Computed values

## baddeleyite TiO$_2$, +3% (001) biaxial strain, out-of-plane dimension fixed
PBEsol results
lowest zone-center optical phonon frequency (negative if imaginary): 128.0 cm⁻¹

## PdIn$_2$SnBi (P3m1), constrained to the CuIn$_2$SnBi lattice
HSE06 results
remark: doubtful: a control may not isolate what it is meant to, or may not be quite as described
lowest zone-center optical phonon frequency (negative if imaginary): 55.37 cm⁻¹

## Sr2Au2PAs (P-6m2)
PET-OMat-S (machine-learned potential) results
lowest zone-center optical phonon frequency (negative if imaginary): 50.44 cm⁻¹

## In2Al3N5 (R3m), -1% biaxial strain in the (0001) plane
r²SCAN results
lowest zone-center optical phonon frequency (negative if imaginary): 62.53 cm⁻¹
mean electronic dielectric constant ε$_∞$: 5.379
directionally averaged long-wavelength refractive index: 2.319

## C8H12N4 (P-1), at 0.5 GPa
r²SCAN+D3(BJ) results
lowest zone-center optical phonon frequency (negative if imaginary): 77.78 cm⁻¹

## Ti3RuAl2N2 (P3m1)
PBEsol results
lowest zone-center optical phonon frequency (negative if imaginary): 85.62 cm⁻¹
ab-plane electron-phonon resistivity at room temperature: 79.86 μΩ-cm
c-axis resistivity due to electron-phonon scattering at room temperature: 221.6 μΩ-cm
electron-phonon coupling strength λ: 1.000
mean free path of electrons at room temperature: 2.311 nm

## BeCdGe2As4 (I-42m), on the lattice of BeZnGe2As4
PET-OMat-S (machine-learned potential) results
lowest zone-center optical phonon frequency (negative if imaginary): 57.36 cm⁻¹

## YAlCO (R-3m)
MACE-MPA-0 (machine-learned potential) results
lowest zone-center optical phonon frequency (negative if imaginary): 97.31 cm⁻¹